DFT results

Within r²SCAN, Nb6VZn in I4/mmm is found to have a first-neighbor distance r(Nb–V) of 2.79 Å, a first-neighbor distance r(Nb–Zn) of 2.79 Å and a Nb–Nb nearest-neighbor distance of 2.81 Å.
Within r²SCAN, the Zn(Ga) defect in tetragonal FeNiGa2 in P4/mmm (substituted fraction x = 1/16) is found to have an energy of substitution of 0.15 eV.
Within HSE06 + SOC, electrons as charge carriers in tetragonal Mg6CdZnO8 in P4/mmm is found to have a Seebeck coefficient S at T = 600 K and doping concentration 1e+18 cm⁻³ of -428 μV/K, a Seebeck coefficient S at T = 600 K and doping concentration 1e+19 cm⁻³ of -235 μV/K and a Seebeck coefficient S at T = 600 K and doping concentration 1e+20 cm⁻³ of -82 μV/K.
a PdSe(100)/BeO(10-10) stack was studied in r2SCAN+rVV10, where its work of separation equals 0.525 J/m^2, its minimum atom–atom distance between film and substrate equals 2.23 Å and its potential step due to the interface dipole equals 0.638 eV.
BaAu4In2 in I4/mcm was studied in r²SCAN, where its E_f equals -0.49 eV atom⁻¹.
Within r2SCAN with HSE06 band edges, the W(i) defect in monoclinic Ba2WO3F4 in Cc (remark: further charges may be stable) is found to have an unpaired electron count at charge +6 of 0.00, an unpaired electron count at charge +5 of 1, an unpaired electron count at charge +4 of 2, an unpaired electron count at charge +3 of 3 and an unpaired electron count at charge +1 of 1.
Within r²SCAN, orthorhombic Pd5Pt6Bi in Immm is found to have a free-carrier plasma energy without interband screening of 3.37 eV, a minimum principal-axis bare plasma energy ħω_p,min of 3.18 eV, a lowest bulk plasmon energy of 21.92 eV, a localised surface plasmon Q factor (−ε1/ε2) for 633 nm light of 0.64, an αs (opaque sample) of 28 % and a luminous transmittance T_lum for a 10 nm thin film of 20 %.
Within r²SCAN, trigonal K3NaBe2F8 in P-3m1 is found to have an incompressibility of 39 GPa.
Within r²SCAN, rhombohedral RhPdPt2 in R-3m is found to have an E_f of -0.03 eV atom⁻¹.
Within r²SCAN, Y2Co3Si5 in Ibam is found to have a PDOS(EF) of yttrium 4d orbitals per eV per atom of Y of 0.46, a PDOS(EF) of cobalt 3d orbitals per eV per atom of Co of 0.70 and a PDOS(EF) of silicon 3p orbitals per eV per atom of Si of 0.22.
C7H20ClO2PSi2 in P-1 was studied in r2SCAN+rVV10, where its elastic modulus c11 equals 9.1 GPa, its elastic modulus c12 equals 5.8 GPa, its elastic modulus c13 equals 5.2 GPa, its elastic modulus c22 equals 19.9 GPa, its elastic modulus c23 equals 4.4 GPa and its elastic modulus c33 equals 16.4 GPa.
the hexagonal La3AgSnS7(0001) surface in P63 (terminated by Sn over 3 S and, on the other side, terminated by S over 3 La) was studied in r²SCAN, where its average surface energy equals 0.76 J/m^2 and its directionally averaged mean tensile surface stress f equals 1.0 N/m.